Crystal; Space group; System; Method; Lowest ω_opt(Γ) (< 0 if imaginary) [cm⁻¹]
Sc4AgIn2Ga; R-3m; -; PET-OMAD-S (machine-learned potential); 66.49
ScInCO; R-3m; -; DFT-PBEsol; 67.43
MoRu2Ni2; I4mm; +4.5% shear strain between [001] and [110]; DFT-r2SCAN; 108.4
Au5Sn; R32; +1.5% uniaxial strain along [0001]; CHGNet 0.3.0 (machine-learned potential); -38.01